Calculated properties

Formula; Symmetry; Method; Result
Pb3Mn2O7; I4/mmm; PBE+U; "conventional cell volume 315.6 Å³; number of atoms in the cell 24"
VOF; R-3m; GGA-PBEsol; "unit cell volume (hexagonal axes) 171.7 Å³; number of formula units Z 6; volume per atom 9.538 Å³"
SrCaO4; C2/m; r²SCAN; "unit cell volume 166.0 Å³; number of atoms in the cell 12"
TlMn3F7; Imma; PBE+U; "cell volume V 668.4 Å³; number of atoms in the cell 44"
BaSrCa2Cu; P4/mmm; rMS-RPBEl; "cell volume V (Z = 1) 223.1 Å³; volume per atom 44.62 Å³"
Ba7Al16SnO32; P3; r²SCAN0; "unit cell volume 820.4 Å³; number of formula units Z 1"
Hf2Zr3C2N3; Immm; GGA-PBEsol; "volume of the unit cell (20 atoms) 239.9 Å³; volume per atom 11.99 Å³"
Cu2Mn3VO8; R-3m; GGA-PBEsol; "volume of the conventional unit cell (hexagonal axes, 42 atoms) 412.3 Å³; volume per atom 9.818 Å³"